With r²SCAN, we obtain for Nb6O (space group No. 12) a bulk modulus of 198 GPa.
With r2SCAN+rVV10, we obtain for InBr3 (space group No. 12) a bulk modulus of 16 GPa.
Calculations on NaB15 (space group No. 24) with r²SCAN yield a bulk modulus of 202 GPa.
With r²SCAN, we obtain for W2AlSi3 (space group No. 99) a bulk modulus of 217 GPa.
With r²SCAN, we obtain for Cu5MgO8 (space group F-43m) a bulk modulus of 180 GPa.
Calculations on Fe6NiPt5 (space group Immm) with r²SCAN yield a bulk modulus of 212 GPa.
With r²SCAN, we obtain for Mg5TiAu6 (space group No. 71) a bulk modulus of 97 GPa.
Calculations on BaPdAl9 (space group No. 194) with r²SCAN yield a bulk modulus of 75 GPa.
Calculations on SrAg4 (space group No. 139) with r²SCAN yield a bulk modulus of 58 GPa.
With rVV10, we obtain for C4H10F4SiS2 (space group P21/c) a bulk modulus of 15 GPa.
Calculations on YAuGa (space group No. 194) with r²SCAN yield a bulk modulus of 96 GPa.
With r²SCAN, we obtain for YRhSn2 (space group No. 63) a bulk modulus of 100 GPa.
With r²SCAN, we obtain for Mg4CuAg (space group No. 97) a bulk modulus of 58 GPa.
With r²SCAN, we obtain for Y6Co2In (space group No. 71) a bulk modulus of 54 GPa.
Calculations on stannite CuZn2InS4 with r²SCAN yield a bulk modulus of 77 GPa.
With r²SCAN, we obtain for YFe2Al2B (space group No. 123) a bulk modulus of 108 GPa.
With r2SCAN+rVV10, we obtain for C18H26N4O12Zn (space group P-1) a bulk modulus of 25 GPa.
Calculations on Ga2Ge2O7 (space group No. 12) with r²SCAN yield a bulk modulus of 175 GPa.
With r2SCAN+rVV10, we obtain for Mg2Ag5Cd (space group C2/m) a bulk modulus of 89 GPa.
With r²SCAN, we obtain for La2TiPd9 (space group No. 123) a bulk modulus of 136 GPa.
Calculations on CaNi3Ge2 (space group P63/mmc) with r²SCAN yield a bulk modulus of 105 GPa.
Calculations on Zr3Mn2Ga (space group No. 123) with r²SCAN yield a bulk modulus of 94 GPa.
Calculations on ordered Zr0.5Ti1.5OS (space group No. 156) with PBEsol yield a bulk modulus of 181 GPa.
With r²SCAN, we obtain for PbZnF6 (space group No. 148) a bulk modulus of 26 GPa.
Calculations on RbBa2ReN4 (space group No. 4) with r²SCAN yield a bulk modulus of 51 GPa.
With PBEsol, we obtain for ordered Sn0.5Si0.5O2 (space group No. 63) a bulk modulus of 107 GPa.
Calculations on Ca2PdZn3Ga4 (space group No. 115) with r²SCAN yield a bulk modulus of 70 GPa.
With r²SCAN, we obtain for La6Mg23Te (space group No. 225) a bulk modulus of 40 GPa.
Calculations on YHf2Ru3 (space group P4/mmm) with r²SCAN yield a bulk modulus of 174 GPa.
With SevenNet-0 (machine-learned potential), we obtain for ZnCd5Se3Te3 (space group No. 6) a bulk modulus of 39 GPa.
With r²SCAN, we obtain for AgF3 (space group No. 178) a bulk modulus of 37 GPa.
With rVV10, we obtain for C44H34N2S6 (space group No. 2) a bulk modulus of 11 GPa.